Calculated properties

Sr₄SbNTe (Cmcm), electrons by r²SCAN + spin-orbit coupling (remark: The undoped crystal's own electrons and holes change the coefficient by 10 μV/K or more up to 10¹⁸ per cm³ at 900 K, and the second set's often at heavier doping and lower temperature too. Those values hang on the gap, and on giving electrons and holes the same relaxation time. r2SCAN usually makes a gap too narrow. HSE06 gives these bands a gap of 1.09 eV) → peak thermoelectric power factor per relaxation time at room temperature 2.8 ×10¹⁰ W/(m K² s), peak thermoelectric power factor per relaxation time at 600 K 7.5 ×10¹⁰ W/(m K² s), peak thermoelectric power factor per relaxation time at 900 K 13 ×10¹⁰ W/(m K² s)
NaAuSn (Pnma) by DFT (r2SCAN) → CIE 1976 lightness 82, CIELAB a* -2, CIE 1976 b* coordinate 3, CIELAB chroma 4